Computed values

compound, space group, method, mean atomic volume [Å3/atom]
Zn2SnO4, "I-42d, no. 122", GGA-PBEsol, 12.5